First-principles data

monoclinic ordered CuAlTe0.5Se1.5 [#5], (001)-oriented surface, Cu termination above Te, from the bulk band edges by HSE06 => surface electron affinity 3.52 eV
Sc4Nb3Se [Cmmm] by MACE-MPA-0 (machine-learned potential) => lowest optical phonon frequency at Γ (imaginary shown as negative) -88.49 cm-1
monoclinic Dy4N2Te3 [#14] by HSE06 (remark: 4f levels left out) => calculated smallest direct band-gap energy E_g,dir 2.34 eV, calculated band gap in the presence of spin-orbit coupling 2.10 eV, calculated minimum vertical band gap in the presence of SOC 2.25 eV
tetragonal ZnLaPO [#129], (102)-oriented surface, ZnO termination above P by r2SCAN => surface relaxation Δz of the outer Zn atoms (relative to the slab center, outward positive) -0.31 angstrom, surface relaxation Δz of the outer O atoms (relative to the slab center, outward positive) -0.02 angstrom
monoclinic TaGaBaO5 [#15] by r2SCAN => electron effective mass at 6° from the normal to the ab plane 0.64 m0, electron effective mass along [010] 0.81 m0, electron effective mass in a direction tilted 6 degrees from the a axis 1.2 m0
tetragonal Sn3Pt4Ca2Sb [#115] by r2SCAN => Ca 3d PDOS at E_F (states/eV/Ca atom) 0.31, Pt 5d PDOS at E_F (states/eV/Pt atom) 0.27, Sn 5s PDOS at E_F (states/eV/Sn atom) 0.071, Sn 5p PDOS at E_F (states/eV/Sn atom) 0.46, Sb 5s PDOS at E_F (states/eV/Sb atom) 0.069, Sb 5p PDOS at E_F (states/eV/Sb atom) 0.25
orthorhombic VLa3PbO8 [#63] by r2SCAN => m_e* 3.70 m0
monoclinic PuAl2CeO6 [#5] by r2SCAN+U => electron density-of-states effective mass 6.1 m0, effective density of states for electrons at T = 300 K 3.8e+20 per cm³, separation between the lowest conduction band and the next one of the same spin 0.02 eV, separation between the spin-up and spin-down conduction band minima 1.28 eV, hole mass 4.0 m0, hole DOS effective mass 2.8 m0